NiTi(PO4)2 in P21/m | r²SCAN+U | energy offset ΔE to the next same-spin valence band 0.02 eV
ErPtSb in F-43m, electrons | HSE06 | peak thermoelectric power factor per relaxation time at 300 K 22 ×10¹⁰ W/(m K² s) | peak thermoelectric power factor per relaxation time at 600 K 64 ×10¹⁰ W/(m K² s) | peak thermoelectric power factor per relaxation time at 900 K 110 ×10¹⁰ W/(m K² s)